DFT results

| Compound | Space group | Functional | Remark | Result |
|---|---|---|---|---|
| Sr$_2$SSe | R3m, #160 | PBEsol | - | unit cell volume (hexagonal axes) 339.7 Å³; number of atoms in the cell 12 |
| Hf$_2$Pt$_2$InSb | I$\bar{4}$2d, #122 | PET-OMat-S+D3(BJ) (machine-learned potential) | - | unit-cell volume 503.5 Å³; number of formula units Z 4; volume per atom 20.98 Å³ |
| Pt$_4$Cu | R$\bar{3}$m, #166 | r²SCAN | - | volume of the unit cell (hexagonal axes) 219.6 Å³; number of atoms in the cell 15 |
| CrCo$_3$ | Pm$\bar{3}$m, #221 | MACE-MPA-0 (machine-learned potential) | - | volume of the conventional unit cell 43.82 Å³; number of formula units Z 1 |
| CuS2F | C2221 | SG4 | - | unit cell volume 245.4 Å³; number of formula units Z 4; volume per atom 15.34 Å³ |
| Sn$_5$PbC$_4$Ge$_2$ | P1, #1 | PET-MAD-S 1.6 (machine-learned potential) | - | conventional cell volume (12 atoms) 239.8 Å³ |
| Ta$_3$Nb$_3$S$_4$ | Amm2, #38 | rVV10 | - | volume of the unit cell (20 atoms) 366.1 Å³ |
| BaZrTeO$_6$ | P$\bar{3}$1c, #163 | r²SCAN | - | cell volume (Z = 2) 291.8 Å³; volume per atom 16.21 Å³ |
| Pd$_5$Ag$_2$Au | Cmmm, #65 | LDA | - | volume of the conventional unit cell 237.9 Å³; number of atoms in the cell 16 |
| InGa$_2$Te$_3$ | C2/m, #12 | r²SCAN+rVV10 | - | volume of the conventional unit cell (Z = 4) 841.0 Å³ |
| Ca$_{35}$RuN$_{12}$Te$_{18}$ | P1, #1 | r²SCAN+rVV10 | - | cell volume V (66 atoms) 1614 Å³ |
| Ti3Cu4Sn4 | I-42m | r²SCANh | - | volume of the conventional unit cell 846.6 Å³; number of atoms in the cell 44 |
| CaPdPtGe2 | I-4m2 | BLYP | - | unit cell volume 208.1 Å³; number of formula units Z 2 |
| TlAsTeO$_6$ | Imma, #74 | r²SCAN | - | cell volume V (Z = 4) 470.5 Å³ |
| AsP$_3$ | P$\bar{1}$, #2 | vdW-DF2 | - | cell volume (8 atoms) 192.6 Å³ |
| Al2CS | P-4m2 | SCAN | - | unit-cell volume 60.62 Å³; number of formula units Z 1; volume per atom 15.15 Å³ |
| LiSrZnF$_6$ | P312, #149 | HISS | - | unit cell volume 120.7 Å³; number of formula units Z 1; volume per atom 13.41 Å³ |
| Ga2SeTe2 | Imm2 | r²SCAN | - | unit cell volume 302.6 Å³; number of formula units Z 2 |
| Y$_2$SrTiO$_6$ | R32, #155 | PW91 | - | volume of the unit cell (hexagonal axes, 30 atoms) 454.2 Å³; volume per atom 15.14 Å³ |
| Mn$_3$C | Pnma, #62 | MACE-MPA-0 (machine-learned potential) | - | cell volume V 147.1 Å³; number of atoms in the cell 16 |
| WMoS$_3$Se | P3m1, #156 | PET-OMat-S+D3(BJ) (machine-learned potential) | - | unit cell volume (6 atoms) 108.6 Å³; volume per atom 18.09 Å³ |
| Mn$_2$Fe$_2$Co | Cm, #8 | MEAM (force field) | - | volume of the conventional unit cell (Z = 2) 118.4 Å³ |
| LiV$_3$O$_8$ | P2$_1$/m, #11 | r²SCAN | - | unit cell volume 269.3 Å³; number of atoms in the cell 24; volume per atom 11.22 Å³ |
| Ti$_2$V$_2$C$_3$ | R3m, #160 | MS0 | - | unit-cell volume (hexagonal axes) 223.1 Å³; number of atoms in the cell 21 |
| VF$_2$ | Pa$\bar{3}$, #205 | r²SCAN+U+rVV10 | - | unit cell volume 134.5 Å³; number of formula units Z 4 |
| Hf$_3$RuB$_4$ | Pmmm, #47 | r²SCAN | - | cell volume V 93.44 Å³; number of atoms in the cell 8 |
| Ag$_2$SbPS$_6$ | Cm, #8 | PET-MAD-S 1.6 (machine-learned potential) | - | unit cell volume 473.3 Å³; number of formula units Z 2 |
| Pd$_3$Ag | C2/m, #12 | HSEsol | - | unit-cell volume 119.7 Å³; number of atoms in the cell 8 |
| TiRh$_4$Al$_3$ | P4/mmm, #123 | PET-OMat-S (machine-learned potential) | - | cell volume (Z = 1) 111.4 Å³ |
| TiNbMoCu$_5$ | P4/mmm, #123 | PBEsol | - | unit cell volume (8 atoms) 105.4 Å³ |
| KSnSb | P63mc | r²SCAN | - | conventional cell volume (6 atoms) 221.2 Å³ |
| SrZnInCdGa | C2 | PET-OMat-S (machine-learned potential) | doubtful: it relaxed to a cell whose proportions differ from the given one's by over 8% | unit cell volume (10 atoms) 250.4 Å³; volume per atom 25.04 Å³ |